compound & space group & system & theory & lowest optical phonon at the zone centre (negative if imaginary) [cm⁻¹] \\
\hline
Hg7Se6Te & R3m & external pressure of 0.5 GPa & r2SCAN & 12.41 \\
AuCd-type MoPt & - & uniaxial strain ∥ [001]: -0.5% & MEAM (force field) & 82.29 \\
HfRhNiCu & Pmmm & -1.6% biaxial strain in the (001) plane & r2SCAN & 128.1 \\
Pd3Zn2Al & Cmmm & in the Cu3Zn2Al lattice & HSE06 & 41.79 \\